Ca4Zn3Si in Pmm2
functional: r²SCAN
colour CIELAB (L*): 79
colour CIELAB (a*): 3
colour CIELAB (b*): 10
colour CIELAB (C*): 10

Sc4IrPd3 in P4/mmm, no. 123
functional: r²SCAN
colour CIELAB (L*): 72
colour CIELAB (a*): 2
colour CIELAB (b*): 21
colour CIELAB (C*): 21

BaZn3F9 in P6/mmm, no. 191
functional: r²SCAN
colour CIELAB (L*): 14
colour CIELAB (a*): 0.00
colour CIELAB (b*): -4
colour CIELAB (C*): 4

Ag4InGa in Cmcm, no. 63
functional: r²SCAN
colour CIELAB (L*): 89
colour CIELAB (a*): -1
colour CIELAB (b*): 0.00
colour CIELAB (C*): 1

In2GaSn3 in Cmmm
functional: r²SCAN
colour CIELAB (L*): 95
colour CIELAB (a*): 0.00
colour CIELAB (b*): -1
colour CIELAB (C*): 1

GdFeSi in P4/nmm, no. 129
functional: r²SCAN
colour CIELAB (L*): 73
colour CIELAB (a*): 1
colour CIELAB (b*): 3
colour CIELAB (C*): 4

LiIn2PaTe4 in P2/m
functional: r²SCAN+rVV10
colour CIELAB (L*): 71
colour CIELAB (a*): -1
colour CIELAB (b*): -1
colour CIELAB (C*): 1

Pd2RhTe4 in C2/m
functional: r²SCAN
colour CIELAB (L*): 81
colour CIELAB (a*): 0.00
colour CIELAB (b*): 3
colour CIELAB (C*): 3